Calculated properties

crystal  symmetry  method  cell volume [Å³]  number of formula units Z  volume per atom [Å³]
Au1 Mn2 Ni1  P4/mmm, No. 123  DFT-PBE  57.88  1  14.47